crystal; symmetry; system; theory; remark; result
Ta5AlSi2; I4/mcm; -; DFT (r2SCAN); -; "Im ε_inter at ħω = 0.5 eV 67; Im ε_inter at ħω = 0.75 eV 48; Im ε_inter at ħω = 1 eV 41; Im ε_inter at ħω = 1.25 eV 35; Im ε_inter at ħω = 1.5 eV 27; Im ε_inter at ħω = 2 eV 20"
nickel copper antimonide NiCuSb; No. 216; -; DFT (r2SCAN); -; "stiffness matrix element C11 159 GPa; stiffness matrix element C12 109 GPa; stiffness matrix element C44 37.8 GPa"
Mg2Pd3In2 intermetallic; No. 166; -; DFT (r2SCAN); -; "Pd-4d N(E_F) per eV per Pd atom 0.16; In-5s N(E_F) per eV per In atom 0.069; In-5p N(E_F) per eV per In atom 0.49"
C17H14N2O4; No. 2; -; r2SCAN+rVV10; -; "electron DOS effective mass 11 mₑ; effective density of states in the conduction band at 300 K 8.8e+20 per cm³; energy separation between the two lowest conduction bands 0.00 eV; hole effective mass m_p* 5.5 mₑ; m*_DOS,h 7.4 mₑ; effective valence band density of states (300 K) 5.1e+20 per cm³"
cadmium zinc sulfide Cd7ZnS8; No. 44; neutral vacancy on the cadmium sublattice (V_Cd) (site 2 of 4), 32-atom cell; DFT (r2SCAN); doubtful: the moment doesn't fit the electron count, so bands are partly filled on this k-mesh; "total magnetization of the cell 1.54 Bohr magnetons; maximum site-projected spin moment 0.164 Bohr magnetons"
gadolinium rhodium telluride GdRhTe; No. 216; -; DFT (r2SCAN); -; calculated energy band gap 0.43 eV
Al2O3; P21/c; -; DFT (r2SCAN); -; "effective mass of holes in the b direction 2.7 mₑ; effective mass of holes at 5° to the a-axis 3.6 mₑ; hole mass 5° off the ab-plane normal 6.8 mₑ"
Cd4TeSe3(100) slab; No. 215; terminated by half a plane of Cd over 2 Se, from the bulk band edges; r2SCAN+rVV10; -; surface ionization potential (IP) 5.61 eV